DFT results

| crystal | space group | functional | remark | net magnetic moment [μB/formula unit] |
|---|---|---|---|---|
| MoCuO3 | R-3m, rhombohedral | r²SCAN+U+rVV10 | - | 0.00 |
| VRbCl3 | P6_3/mmc, hexagonal | GGA-PBEsol | other calculations of this phase find no net moment | 3.0 |